crystal, space group, theory, remark, Pugh's ductility index (B/G), v_l [km s⁻¹], transverse sound velocity [km s⁻¹], Debye-averaged speed of sound [km s⁻¹], θ_D [K], minimum lattice contribution to the thermal conductivity [W/(m·K)]
SrRh3Sn2, P6/mmm, r2SCAN, "metallic, and in good metals electrons carry most of the heat", 1.84, 4.91, 2.76, 3.07, 335, 0.78
MnMg2LaN4, Pmn2_1, r2SCAN, -, 2.84, 6.34, 3.10, 3.49, 433, 1.2
ScBiO3, Pnma, r2SCAN, -, 1.60, 4.98, 2.91, 3.22, 401, 1.0
VSb2, C2/m, r2SCAN, "metallic, and in good metals electrons carry most of the heat", 1.27, 4.59, 2.85, 3.14, 339, 0.75
La8Si5As, I-4, r2SCAN, "metallic, and in good metals electrons carry most of the heat", 1.87, 4.13, 2.31, 2.57, 249, 0.52
V4Pd, Fmmm, r2SCAN, "metallic, and in good metals electrons carry most of the heat", 4.02, 5.91, 2.55, 2.88, 360, 1.1
K3PO3S, R3c, r2SCAN, -, 2.00, 4.69, 2.57, 2.87, 313, 0.73
ZnN2O6, Pa-3, r2SCAN, -, 3.67, 4.75, 2.12, 2.39, 314, 0.97
ZnFeLa3, C2/m, r2SCAN, "metallic, and in good metals electrons carry most of the heat", 2.73, 2.76, 1.37, 1.53, 150, 0.33
GaCr2C, R3m, r2SCAN, "metallic, and in good metals electrons carry most of the heat", 1.33, 6.52, 3.99, 4.41, 583, 1.6
Zn8IrSc3, R3m, r2SCAN, "metallic, and in good metals electrons carry most of the heat", 1.63, 5.02, 2.91, 3.23, 386, 0.97
GaFe2Sr3O9, P-3m1, r²SCAN+U, "metallic, and in good metals electrons carry most of the heat", 1.64, 6.97, 4.04, 4.49, 594, 1.7
V2SeS3, C2/m, r²SCAN+rVV10, "metallic, and in good metals electrons carry most of the heat", 1.86, 4.02, 2.25, 2.51, 280, 0.67
DyPdGa2, Cmcm, r2SCAN, "metallic, and in good metals electrons carry most of the heat", 1.97, 4.43, 2.43, 2.71, 307, 0.75
MgCaSrSbAs, Cmc2_1, r²SCAN+rVV10, -, 1.42, 4.56, 2.75, 3.04, 296, 0.60
AlCuAg2Se4, I-4, r2SCAN, "metallic, and in good metals electrons carry most of the heat", 7.95, 3.64, 1.19, 1.36, 141, 0.41
HfBa4As4, P4_2/nmc, r²SCAN+rVV10, -, 2.37, 3.42, 1.78, 1.99, 181, 0.36
RuCuBaO5, P-1, r2SCAN, -, 1.94, 4.62, 2.55, 2.84, 360, 0.98
Zn8Co4La, I4/mmm, r2SCAN, "metallic, and in good metals electrons carry most of the heat", 2.85, 4.42, 2.16, 2.43, 296, 0.82
ZnNi4Y2Ge3, P-4m2, r2SCAN, "metallic, and in good metals electrons carry most of the heat", 2.66, 5.20, 2.60, 2.92, 347, 0.92
SnCaTeO6, P312, r2SCAN, -, 1.95, 5.86, 3.23, 3.60, 451, 1.2
Ag4MgLa3, P4/mmm, r2SCAN, "metallic, and in good metals electrons carry most of the heat", 4.99, 3.11, 1.24, 1.40, 142, 0.36
AgMgCaSr, F-43m, r2SCAN, "metallic, and in good metals electrons carry most of the heat", 2.71, 3.37, 1.67, 1.88, 179, 0.38
Sr2AuBi2, C2/m, r²SCAN+rVV10, "metallic, and in good metals electrons carry most of the heat", 2.15, 2.79, 1.49, 1.67, 157, 0.32